Simulation summary

Compound  Space group  Method  E_above_hull [meV atom⁻¹]  Cohesive energy of the solid [eV per atom]  DOS at the Fermi level [per eV per atom]  Sommerfeld constant without mass enhancement [mJ/(mol K²)]  Theoretical density [g/cm3]
Ru4SrGe6  I-42m  r2SCAN  106  4.88  0.30  7.7  7.85